First-principles data

formula, symmetry, theory, result
Sr₂Ni₃RhGe₄, P4̄m2, r2SCAN, resistivity times mean free path along worst axis 34.4 ×10⁻¹⁶ Ω m²; spin polarisation of current 8 %
Ti₅CO₂N₂, R3̄m, r2SCAN, resistivity times mean free path along worst axis 21.5 ×10⁻¹⁶ Ω m²
Ca₂Pt₄P₃, I4̄m2, r2SCAN, resistivity times mean free path along worst axis 46.0 ×10⁻¹⁶ Ω m²
Zr2Ir3Ga9, Cmcm, r2SCAN, resistivity times mean free path along worst axis 96.8 ×10⁻¹⁶ Ω m²
Sc₃MgNi, P2₁/m, r2SCAN, resistivity times mean free path along worst axis 53.2 ×10⁻¹⁶ Ω m²
β-V₂H, C2/m, r2SCAN, resistivity times mean free path along worst axis 9.12 ×10⁻¹⁶ Ω m²
FePd₃, R3̄m, r2SCAN, resistivity times mean free path along worst axis 13.4 ×10⁻¹⁶ Ω m²; spin polarisation of current 18 %
Ag₂Te₃, R3̄m, r²SCAN+rVV10, resistivity times mean free path along worst axis 12.3 ×10⁻¹⁶ Ω m²